Task: estimate the r2SCAN meta-GGA result for Ba8PtAu3 [C222].
Answer: C44 6.9 GPa, C55 9.0 GPa and C66 6.9 GPa

Q: What does r2SCAN+rVV10 give for boron thiophosphate [P222, orthorhombic]?
A: The C44 is 12.6 GPa, the C55 is 12.6 GPa and the C66 is 0.5 GPa.

Task: estimate the r2SCAN meta-GGA result for Mg4PdPtGe2 [P-6m2, hexagonal].
Answer: C11 190 GPa, C12 98.7 GPa, C13 31.1 GPa, C33 147 GPa and C44 46.1 GPa

Task: estimate the r2SCAN meta-GGA result for AuScO2 [P6_3/mmc, hexagonal].
Answer: C11 216 GPa, C12 75.6 GPa, C13 113 GPa, C33 383 GPa and C44 17.7 GPa

Task: estimate the r2SCAN+rVV10 result for Bi3Te4 [R-3m] (remark: elastically unstable).
Answer: C11 51.0 GPa, C12 47.4 GPa, C13 25.9 GPa, C33 36.1 GPa, C44 22.1 GPa and C14 10.6 GPa

Q: What does r2SCAN meta-GGA give for TlSrVO4 [P2_12_12_1, orthorhombic]?
A: The C11 is 109 GPa, the C12 is 37.3 GPa, the C13 is 46.5 GPa, the C22 is 119 GPa, the C23 is 37.1 GPa and the C33 is 112 GPa.

Q: What does r2SCAN meta-GGA give for Na3LiTeO5 [P-1, triclinic]?
A: The C11 is 153 GPa, the C12 is 39.8 GPa, the C13 is 34.1 GPa, the C22 is 158 GPa, the C23 is 37.9 GPa and the C33 is 108 GPa.

Task: estimate the r2SCAN meta-GGA result for NdCoGe2 [Cmcm, orthorhombic].
Answer: C11 165 GPa, C12 59.8 GPa, C13 57.7 GPa, C22 145 GPa, C23 83.5 GPa and C33 184 GPa